Computed values

Cl3 Cu1 Mg1 (P21/m, no. 11)
functional: r²SCAN+rVV10
unit cell volume (10 atoms): 208.2 Å³
volume per atom: 20.82 Å³